{"formula": "Ca4AgAl", "sg": "P4/mmm", "xc": "DFT (r2SCAN)", "wavelength (dip in reflectance) [nm]": 440, "reflectance (dip in reflectance) [%]": 40}
{"formula": "YScTeS", "sg": "R3m", "xc": "DFT (r2SCAN)", "wavelength (dip in reflectance) [nm]": 460, "reflectance (dip in reflectance) [%]": 28}
{"formula": "GaTaSe2", "sg": "P-6m2", "xc": "DFT (r2SCAN)", "wavelength (dip in reflectance) [nm]": 700, "reflectance (dip in reflectance) [%]": 27}
{"formula": "Zn3Ga", "sg": "I4/mmm", "xc": "DFT (r2SCAN)", "wavelength (dip in reflectance) [nm]": 550, "reflectance (dip in reflectance) [%]": 78}